In2Ti6Si2O(PO4)12 in R-3
functional: r2SCAN
bulk over shear modulus: 1.60
longitudinal sound speed: 6.86 km/s
transverse sound speed: 4.01 km/s
mean sound speed: 4.45 km/s
Debye temperature: 561 K
minimum lattice thermal conductivity: 1.5 W/(m K)

ZrGe2O6 in P-31m
functional: r2SCAN
bulk over shear modulus: 1.88
longitudinal sound speed: 8.30 km/s
transverse sound speed: 4.63 km/s
mean sound speed: 5.16 km/s
Debye temperature: 702 K
minimum lattice thermal conductivity: 2.0 W/(m K)

Nb-Ir-Ga compound Nb2IrGa in Pmmm
functional: r2SCAN
remark: metallic, and in good metals electrons carry most of the heat
bulk over shear modulus: 2.39
longitudinal sound speed: 5.33 km/s
transverse sound speed: 2.76 km/s
mean sound speed: 3.09 km/s
Debye temperature: 366 K
minimum lattice thermal conductivity: 0.95 W/(m K)

Sr-Pd-Zn compound Sr2PdZn2 in C2/m
functional: r2SCAN
remark: metallic, and in good metals electrons carry most of the heat
bulk over shear modulus: 2.68
longitudinal sound speed: 3.26 km/s
transverse sound speed: 1.63 km/s
mean sound speed: 1.83 km/s
Debye temperature: 183 K
minimum lattice thermal conductivity: 0.41 W/(m K)

BaCu2P2S6 in P-1
functional: r2SCAN
bulk over shear modulus: 2.24
longitudinal sound speed: 4.23 km/s
transverse sound speed: 2.24 km/s
mean sound speed: 2.50 km/s
Debye temperature: 260 K
minimum lattice thermal conductivity: 0.59 W/(m K)

Ru-Ga-Al compound Ru3Ga2Al in Cmmm
functional: r2SCAN
remark: metallic, and in good metals electrons carry most of the heat
bulk over shear modulus: 2.06
longitudinal sound speed: 6.19 km/s
transverse sound speed: 3.36 km/s
mean sound speed: 3.75 km/s
Debye temperature: 470 K
minimum lattice thermal conductivity: 1.3 W/(m K)

Ag2CdSiTe3Se in Cm
functional: r2SCAN+rVV10
bulk over shear modulus: 3.38
longitudinal sound speed: 3.35 km/s
transverse sound speed: 1.54 km/s
mean sound speed: 1.74 km/s
Debye temperature: 168 K
minimum lattice thermal conductivity: 0.38 W/(m K)

lead titanium oxide (Pb4TiO6) in Cc
functional: r2SCAN
bulk over shear modulus: 2.07
longitudinal sound speed: 2.63 km/s
transverse sound speed: 1.43 km/s
mean sound speed: 1.59 km/s
Debye temperature: 178 K
minimum lattice thermal conductivity: 0.43 W/(m K)